Calculated properties

lead(IV) oxide in No. 62, valence-band holes by r²SCAN + spin-orbit coupling (remark: The undoped crystal's own electrons and holes change the coefficient by 10 μV/K or more up to 10²¹ per cm³ at 300 K, up to 10²¹ at 600 K and up to 10²¹ at 900 K, and the second set's often at heavier doping and lower temperature too. Those values, of which some even have their sign reversed, hang on the overlap, and on giving electrons and holes the same relaxation time. r2SCAN can close a real gap) -> (S²σ/τ)_max at T = 300 K 13 ×10¹⁰ W/(m K² s), (S²σ/τ)_max at T = 600 K 17 ×10¹⁰ W/(m K² s), (S²σ/τ)_max at T = 900 K 8.2 ×10¹⁰ W/(m K² s)
Pm-3m ScAl3(100) on P63/mmc InSe(0001) by r²SCAN+rVV10 (remark: this method failed a lab check: work of separation) -> interfacial work of separation 0.73 J/m^2
Ca₂Pt₃O₈ (calcium platinum oxide) in No. 12 by r²SCAN shifted to the HSE06 gap -> RI (589 nm, ⊥ bc plane) 2.16, refractive index along the c axis at 589 nm 2.39, index of refraction for b-polarized light (589 nm) 2.40
K₂HgSnTe₄ (potassium mercury tin telluride) in No. 121, lattice parameters set to Rb₂HgSnTe₄ values by DFT (PBEsol) -> wavenumber of the lowest-lying optical phonon at the Brillouin zone centre (negative if imaginary) 29.12 cm^-1